{"compound": "PdAu2", "space_group": "C2/m", "system": "-2.4% uniaxial strain along [010]", "method": "r2SCAN meta-GGA", "lattice parameter along the a axis [Å]": 9.065, "length of lattice vector b [Å]": 3.974, "c lattice constant [Å]": 5.807, "theoretical density [g/cm3]": 16.67, "nearest-neighbor distance averaged over all atoms [Å]": 2.830, "shortest Pd–neighbor distance in the first coordination shell [Å]": 2.821}
{"compound": "ZrNiCuAl", "space_group": "F-43m", "method": "r2SCAN meta-GGA", "lattice parameter along the a axis [Å]": 6.139, "theoretical density [g/cm3]": 6.902, "nearest-neighbor distance averaged over all atoms [Å]": 2.658, "shortest Cu–neighbor distance in the first coordination shell [Å]": 2.658, "distance from Cu to its farthest first-shell neighbor [Å]": 2.658}
{"compound": "In3GaAl3As7", "space_group": "Imm2", "method": "GGA-PBEsol", "lattice parameter along the a axis [Å]": 4.133, "length of lattice vector b [Å]": 4.136, "c lattice constant [Å]": 40.91}
{"compound": "AgSe", "space_group": "I4/m, No. 87", "system": "-2.4% uniaxial strain along [001]", "method": "r2SCAN meta-GGA", "lattice parameter along the a axis [Å]": 8.800, "c lattice constant [Å]": 5.104, "theoretical density [g/cm3]": 6.279, "nearest-neighbor distance averaged over all atoms [Å]": 2.552, "shortest Ag–neighbor distance in the first coordination shell [Å]": 2.552, "distance from Ag to its farthest first-shell neighbor [Å]": 2.616}